Simulation summary

Formula, Space group, Theory, zz component of the Ba electric-field-gradient tensor in its principal axis system [×10²¹ V/m²], Ba quadrupolar asymmetry parameter η_Q, Ba quadrupolar coupling magnitude [MHz], Highest nuclear quadrupole resonance frequency of barium [MHz], zz component of the Mg electric-field-gradient tensor in its principal axis system [×10²¹ V/m²], Mg quadrupolar asymmetry parameter η_Q
BaMg4Sn3, P4/mmm, DFT-r2SCAN, 4.87, 0.00, 27.8, 13.9, 0.25, 0.09